Computed values

Within r2SCAN+rVV10, Al$_{3}$Sc$_{4}$ (space group No. 191) is found to have a volume of the conventional unit cell of 140.8 Å³, a number of formula units Z of 1 and a volume per atom of 20.11 Å³.
Within r2SCAN, Sr3Pt4Cd7 (space group Immm) is found to have a volume of the conventional unit cell (28 atoms) of 654.1 Å³.
Al$_{2}$RuSc$_{3}$ (space group No. 123) was studied in SevenNet-0 (machine-learned potential), where its volume of the conventional unit cell (Z = 1) equals 111.4 Å³ and its volume per atom equals 18.57 Å³.
Within r2SCANh, LuNi (space group No. 62) is found to have a volume of the conventional unit cell (Z = 4) of 147.8 Å³.
In$_{2}$Mg$_{2}$O$_{5}$ (space group No. 160) was studied in PBEsol, where its volume of the conventional unit cell (hexagonal axes, 27 atoms) equals 349.7 Å³.
AuBrClINa$_{4}$ (space group No. 10) was studied in LDA, where its volume of the conventional unit cell equals 198.5 Å³ and its number of formula units Z equals 1.
Within r2SCAN+rVV10, rock-salt YAs (space group Fm-3m) is found to have a volume of the conventional unit cell of 195.6 Å³, a number of formula units Z of 4 and a volume per atom of 24.45 Å³.
MnNi4 (space group I4/m) was studied in MACE-MPA-0 (machine-learned potential), where its volume of the conventional unit cell equals 113.4 Å³ and its number of atoms in the cell equals 10.
AlIrMo$_{4}$Nb$_{2}$ (space group No. 6) was studied in PET-OMAD-S (machine-learned potential), where its volume of the conventional unit cell equals 124.5 Å³, its number of atoms in the cell equals 8 and its volume per atom equals 15.56 Å³.
C$_{2}$InMgTi$_{4}$ (space group No. 187) was studied in SCAN, where its volume of the conventional unit cell (8 atoms) equals 121.1 Å³ and its volume per atom equals 15.14 Å³.
indium sulfide (In$_{2}$S$_{3}$) (space group No. 12) was studied in optB88-vdW, where its volume of the conventional unit cell (Z = 4) equals 477.2 Å³.
In2AlP3 (space group Cm) was studied in SevenNet-0 (machine-learned potential), where its volume of the conventional unit cell (Z = 4) equals 584.0 Å³ and its volume per atom equals 24.33 Å³.
Within r2SCAN+U, AsCaFeO$_{5}$ (space group No. 19) is found to have a volume of the conventional unit cell (Z = 4) of 401.9 Å³.
B$_{6}$GdReZr (space group No. 51) was studied in r2SCAN, where its volume of the conventional unit cell equals 188.1 Å³ and its number of atoms in the cell equals 18.
K$_{2}$Mg$_{5}$Pb$_{3}$ (space group No. 139) was studied in r2SCAN, where its volume of the conventional unit cell (20 atoms) equals 595.8 Å³.
SrPdAg4 (space group F-43m) was studied in BLYP, where its volume of the conventional unit cell (Z = 4) equals 538.3 Å³ and its volume per atom equals 22.43 Å³.
Within PET-OMat-S (machine-learned potential), Cd$_{2}$HgMgSe$_{4}$ (space group No. 121) is found to have a volume of the conventional unit cell of 469.4 Å³ and a number of formula units Z of 2.
Within PBEsol, tetragonal LaSc<sub>2</sub>ZnN (space group P4/mmm) is found to have a volume of the conventional unit cell of 97.53 Å³, a number of formula units Z of 1 and a volume per atom of 19.51 Å³.
AcIn$_{5}$ (space group No. 123) was studied in r2SCAN, where its volume of the conventional unit cell (12 atoms) equals 341.4 Å³ and its volume per atom equals 28.45 Å³.
Hg4SeTe3 (space group I-42m) was studied in PET-MAD-S 1.6 (machine-learned potential), where its volume of the conventional unit cell (16 atoms) equals 545.0 Å³.
Cs$_{2}$F$_{6}$KRh (space group No. 225) was studied in PBEsol, where its volume of the conventional unit cell equals 732.5 Å³, its number of atoms in the cell equals 40 and its volume per atom equals 18.31 Å³.
MnNiSnZn (space group No. 99) was studied in PBE, where its volume of the conventional unit cell equals 60.56 Å³ and its number of formula units Z equals 1.
Within r2SCAN+D3(BJ), Zr6Zn4InSn (space group I4/mmm) is found to have a volume of the conventional unit cell of 459.9 Å³ and a number of atoms in the cell of 24.
Within HSE06, La2IrTe (space group R-3m) is found to have a volume of the conventional unit cell (hexagonal axes, Z = 3) of 361.3 Å³.
GaInO$_{3}$ (space group No. 62) was studied in r2SCAN+rVV10, where its volume of the conventional unit cell (Z = 4) equals 209.7 Å³ and its volume per atom equals 10.49 Å³.
Z-phase CrNTa (space group No. 129) was studied in PBEsol, where its volume of the conventional unit cell (Z = 2) equals 65.16 Å³.
Al$_{2}$Ge$_{2}$Sr (space group No. 164) was studied in r2SCAN, where its volume of the conventional unit cell equals 115.3 Å³, its number of formula units Z equals 1 and its volume per atom equals 23.07 Å³.
Within SCAN, Heusler MnPd$_{2}$Sn is found to have a volume of the conventional unit cell (Z = 4) of 258.2 Å³.
Within r2SCAN+U, BaCoEr$_{2}$O$_{5}$ (space group No. 71) is found to have a volume of the conventional unit cell of 243.0 Å³, a number of atoms in the cell of 18 and a volume per atom of 13.50 Å³.
Within PET-OMAD-S+D3(BJ) (machine-learned potential), huanzalaite (magnesium tungstate) is found to have a volume of the conventional unit cell (Z = 2) of 129.1 Å³ and a volume per atom of 10.76 Å³.
Within r2SCAN+U+rVV10, GdO$_{8}$RbW$_{2}$ (space group No. 15) is found to have a volume of the conventional unit cell (48 atoms) of 643.2 Å³ and a volume per atom of 13.40 Å³.
Within r2SCAN+rVV10, LaSbTe (space group No. 129) is found to have a volume of the conventional unit cell of 187.1 Å³ and a number of formula units Z of 2.